Computed values

Q: What does r2SCAN give for Ba1 Cu1 Ga1 (P-6m2, #187)?
A: The cell volume is 80.43 Å³ and the number of atoms in the cell is 3.

Task: estimate the r²SCAN+D3(BJ) result for F2 O1 S1 (Pca2_1, #29).
Answer: cell volume (16 atoms) 264.0 Å³

Task: estimate the OFR2 result for K1 Sb1 Te2 (R3m, #160).
Answer: cell volume (hexagonal axes, Z = 3) 416.9 Å³ and volume per atom 34.74 Å³

Q: What does PBE+D3(BJ) give for SiS2-type BeI2?
A: The cell volume (12 atoms) is 400.6 Å³.

Task: estimate the r²SCAN+rVV10 result for Ac2 Br2 Cd1 N2 (C2/m, #12).
Answer: cell volume 351.1 Å³, number of atoms in the cell 14 and volume per atom 25.08 Å³

Q: What does r2SCAN give for Li1 Sn1 Y1 (P-62m, #189)?
A: The cell volume is 214.3 Å³ and the number of atoms in the cell is 9.

Q: What does PBE give for Cr1 K1 O2 (R3m, #160)?
A: The cell volume (hexagonal axes, Z = 3) is 147.5 Å³.

Task: estimate the PBEsol result for Al3 In3 N2 Sb4 (P3m1, #156).
Answer: cell volume 296.4 Å³ and number of formula units Z 1

Task: estimate the r2SCAN result for Hf3 Pd6 Ti1 Zr2 (Cmm2, #35).
Answer: cell volume (Z = 2) 430.8 Å³

Task: estimate the r2SCAN result for Al1 B2 Fe1 Rh4 Sc2 (P4/mmm, #123).
Answer: cell volume 138.3 Å³ and number of formula units Z 1

Task: estimate the r²SCAN+rVV10 result for Cs2 Ge1 Se3 (C2/m, #12).
Answer: cell volume 887.0 Å³ and number of formula units Z 4

Task: estimate the PET-OMat-S (machine-learned potential) result for Al3 Co2 (C2/m, #12).
Answer: cell volume (Z = 2) 133.5 Å³

Task: estimate the LDA result for In1 Rh1 Zr4 (P4/mmm, #123).
Answer: cell volume 119.3 Å³ and number of atoms in the cell 6

Q: What does r²SCAN+rVV10 give for Ba2MnZn2As2O2 (I4/mmm)?
A: The cell volume (18 atoms) is 341.6 Å³ and the volume per atom is 18.98 Å³.

Task: estimate the r2SCAN result for Ba2 O3 (I4_1md, #109).
Answer: cell volume 384.6 Å³ and number of formula units Z 4

Task: estimate the PBEsol result for Y2PdGa (P4/mmm).
Answer: cell volume 85.52 Å³, number of atoms in the cell 4 and volume per atom 21.38 Å³

Task: estimate the r2SCAN result for Ag2 Ba1 S4 Si1 (I-42m, #121).
Answer: cell volume 369.1 Å³ and number of atoms in the cell 16

Task: estimate the r²SCAN+rVV10 result for As1 Sb3 Te4 Y8 (R-3m, #166).
Answer: cell volume (hexagonal axes) 1376 Å³ and number of formula units Z 3

Task: estimate the PBEsol result for ordered Hf0.25Zr0.75RuCo4 (P-43m, #215).
Answer: cell volume (24 atoms) 297.7 Å³ and volume per atom 12.41 Å³

Task: estimate the r²SCAN+rVV10 result for Al1 Pd4 (P2_13, #198).
Answer: cell volume 290.6 Å³, number of formula units Z 4 and volume per atom 14.53 Å³

Q: What does r2SCAN give for Ge2 Ho2 Os1 (C2/m, #12)?
A: The cell volume is 404.8 Å³, the number of formula units Z is 4 and the volume per atom is 20.24 Å³.

Task: estimate the SCAN+rVV10 result for Ca2SbI (R-3m).
Answer: cell volume (hexagonal axes) 413.0 Å³ and number of formula units Z 3

Q: What does PBEsol give for C1 Ge1 O1 Sr1 (P3m1, #156)?
A: The cell volume is 74.59 Å³ and the number of atoms in the cell is 4.

Q: What does r2SCAN give for Al1 Ga1 Mg1 S1 Se1 Te2 (P1, #1)?
A: The cell volume (7 atoms) is 198.0 Å³ and the volume per atom is 28.29 Å³.